{"compound": "Sb3Ga2N4As", "space_group": "R3m", "method": "r2SCAN", "unit-cell volume (hexagonal axes) [Å³]": 575.5, "number of atoms in the cell": 30}
{"compound": "orthorhombic Ag2CuSn", "space_group": "Pmmm", "method": "HSE06", "remark": "doubtful: it relaxed to a cell whose proportions differ from the given one's by over 8%", "unit-cell volume (Z = 1) [Å³]": 71.05}
{"compound": "monoclinic ZrWV2C4", "space_group": "C2/m", "method": "HSE06", "unit-cell volume [Å³]": 161.2, "number of atoms in the cell": 16}
{"compound": "MgZnSe2", "space_group": "R3m", "method": "r2SCAN", "unit-cell volume (hexagonal axes) [Å³]": 293.8, "number of atoms in the cell": 12, "volume per atom [Å³]": 24.48}
{"compound": "Al5As4Sb", "space_group": "I-4", "method": "GFN1-xTB (tight binding)", "unit-cell volume [Å³]": 446.8, "number of formula units Z": 2}
{"compound": "trigonal Sc2TeO6", "space_group": "P321", "method": "HSE06", "unit-cell volume [Å³]": 318.3, "number of formula units Z": 3}
{"compound": "triclinic Cs2H2SiP4O14", "space_group": "P-1", "method": "r2SCAN", "unit-cell volume (46 atoms) [Å³]": 671.6}
{"compound": "monoclinic Hf2ZrTiS4Se4", "space_group": "C2/m", "method": "LDA", "unit-cell volume [Å³]": 512.2, "number of formula units Z": 2}
{"compound": "CaCoNi2", "space_group": "R-3m", "method": "r2SCAN", "unit-cell volume (hexagonal axes, 36 atoms) [Å³]": 525.6, "volume per atom [Å³]": 14.60}
{"compound": "Rh", "method": "LDA", "unit-cell volume (4 atoms) [Å³]": 53.32}
{"compound": "tetragonal LaCoN2", "space_group": "I-42d", "method": "r2SCAN", "unit-cell volume [Å³]": 211.4, "number of formula units Z": 4, "volume per atom [Å³]": 13.21}
{"compound": "tetragonal BaTiO3", "space_group": "P4mm", "method": "PBEsol", "unit-cell volume [Å³]": 63.79, "number of formula units Z": 1}
{"compound": "orthorhombic Pb5C4Ge", "space_group": "Imm2", "method": "PBEsol", "unit-cell volume [Å³]": 412.0, "number of atoms in the cell": 20}
{"compound": "cubic IrAg", "space_group": "Pm-3m", "method": "PBEsol", "unit-cell volume (Z = 1) [Å³]": 30.41, "volume per atom [Å³]": 15.21}
{"compound": "trigonal Rb2ScReO6", "space_group": "P-31c", "method": "r2SCAN", "unit-cell volume [Å³]": 324.2, "number of formula units Z": 2}
{"compound": "wurtzite-kesterite Ag2ZnSiS4", "method": "PET-MAD-S 1.6 (machine-learned potential)", "unit-cell volume (16 atoms) [Å³]": 334.3}